| crystal | theory | remark | result |
|---|---|---|---|
| Ni0.56Ir0.28P0.16 glass | r²SCAN | a learned potential made the glass; this method failed its lab check | total thermal conductivity at 100 K 2.52 W m-1 K-1; total thermal conductivity at 150 K 3.64 W m-1 K-1; total thermal conductivity at 200 K 4.71 W m-1 K-1; total thermal conductivity at 250 K 5.77 W m-1 K-1; total thermal conductivity at 400 K 8.88 W m-1 K-1; total thermal conductivity at 500 K 10.9 W m-1 K-1 |
| amorphous B40Mo34W16Si10 | r²SCAN | a learned potential made the glass; this method failed its lab check | total thermal conductivity at 600 K 9.32 W m-1 K-1 |